{"formula": "K3LaY2Te6", "sg": "C2/m", "xc": "r²SCAN+rVV10", "electron effective mass [m_0]": 0.54}
{"formula": "rhombohedral B2 F8 In3", "sg": "R-3m, no. 166", "xc": "DFT (r2SCAN)", "remark": "elastically unstable", "density [g/cm^3]": 3.83}